First-principles data

SevenNet-0 (machine-learned potential) gives Zn6Se5O (Pm, monoclinic) a volume of the unit cell of 258.4 Å³, a number of atoms in the cell of 12 and a volume per atom of 21.53 Å³.
r2SCAN0 gives spessartine (Al2Mn3Si3O12) a volume of the unit cell of 1539 Å³ and a number of atoms in the cell of 160.
PET-MAD-S 1.6 (machine-learned potential) gives Ru2WTi (P4/mmm, tetragonal) a volume of the unit cell of 58.46 Å³ and a number of formula units Z of 1.
r2SCAN predicts that Hf3MgN4 (C2/m, monoclinic) has a volume of the unit cell of 181.1 Å³ and a number of formula units Z of 2.
r2SCAN+rVV10 gives MgLi2Se2 (R3m, rhombohedral) a volume of the unit cell (hexagonal axes, Z = 3) of 322.7 Å³.
mBEEF predicts that MoN (Pm-3m, cubic) has a volume of the unit cell (Z = 3) of 67.77 Å³.
PBE gives SnAl4Ni15 (P4/mmm, tetragonal) a volume of the unit cell (Z = 1) of 231.8 Å³.
MACE-MPA-0+D3(BJ) (machine-learned potential) predicts that Mg2Be2OTe3 (P-4m2, tetragonal) has a volume of the unit cell (Z = 1) of 166.4 Å³.
PBEsol predicts that NbO (Pm-3m, cubic) has a volume of the unit cell (Z = 3) of 73.62 Å³ and a volume per atom of 12.27 Å³.
rev-vdW-DF2 predicts that RuTeCl (C2/m, monoclinic) has a volume of the unit cell of 264.4 Å³, a number of formula units Z of 4 and a volume per atom of 22.03 Å³.
r2SCAN gives HfMgK2S4 (P2/m, monoclinic) a volume of the unit cell (Z = 1) of 183.0 Å³ and a volume per atom of 22.87 Å³.
SOGGA11 predicts that Y2S2Se (C2) has a volume of the unit cell (20 atoms) of 559.8 Å³.
PET-OMat-S (machine-learned potential) gives L12 SnPd3 a volume of the unit cell of 65.90 Å³ and a number of formula units Z of 1.
r2SCAN gives ZnBa2SO6 (R-3m, rhombohedral) a volume of the unit cell (hexagonal axes) of 747.6 Å³ and a number of atoms in the cell of 60.
MS1 gives Ga2In3Sb5 (I-4m2, tetragonal) a volume of the unit cell of 651.8 Å³, a number of formula units Z of 2 and a volume per atom of 32.59 Å³.
PET-OMat-S+D3(BJ) (machine-learned potential) predicts that CSe2 (Pa-3) has a volume of the unit cell of 356.2 Å³ and a number of atoms in the cell of 12.
r2SCAN predicts that GaTi6N (R-3, rhombohedral) has a volume of the unit cell (hexagonal axes, Z = 3) of 364.3 Å³.
r2SCAN+rVV10 predicts that C18H28Br2 (P-1, triclinic) has a volume of the unit cell of 419.0 Å³, a number of atoms in the cell of 48 and a volume per atom of 8.730 Å³.
PBEsol gives AsNO (I212121, orthorhombic) a volume of the unit cell (12 atoms) of 179.4 Å³.
r2SCAN gives Re2MoV (Fm-3m, cubic) a volume of the unit cell (Z = 4) of 232.8 Å³.
r2SCAN+D3(BJ) gives Pt2HfSe5Te (Cm, monoclinic) a volume of the unit cell (Z = 2) of 426.8 Å³.
HSE06+D3 predicts that kesterite ZnCu2GeS4 has a volume of the unit cell (16 atoms) of 290.2 Å³.
r2SCAN predicts that IrCs2OCl5 (I4mm, tetragonal) has a volume of the unit cell (Z = 2) of 538.0 Å³.
r2SCAN predicts that Ta2Ti3C4 (C2/m, monoclinic) has a volume of the unit cell of 209.5 Å³, a number of formula units Z of 2 and a volume per atom of 11.64 Å³.
PBEsol gives KGeP (R3m, rhombohedral) a volume of the unit cell (hexagonal axes) of 222.2 Å³ and a number of formula units Z of 3.
r2SCAN+rVV10 predicts that Cs3Ce3SnS8 (R-3m) has a volume of the unit cell (hexagonal axes, Z = 3) of 1440 Å³.
PBEsol gives AgCu7La2Si4 (Cm, monoclinic) a volume of the unit cell (28 atoms) of 438.4 Å³ and a volume per atom of 15.66 Å³.
r2SCAN predicts that Pb3Sn2Se2Te3 (C2/m) has a volume of the unit cell (20 atoms) of 632.9 Å³ and a volume per atom of 31.64 Å³.
r2SCAN predicts that MoCuKS4 (I-4, tetragonal) has a volume of the unit cell of 349.9 Å³ and a number of atoms in the cell of 14.
LDA gives CdHgCl4 (C2/m) a volume of the unit cell (12 atoms) of 278.0 Å³.
SevenNet-0 (machine-learned potential) gives PdCo (P-3m1) (remark: not the ground state) a volume of the unit cell (Z = 2) of 54.31 Å³.
r2SCAN gives Ca2LaAu3 (P21/m) a volume of the unit cell of 312.6 Å³ and a number of formula units Z of 2.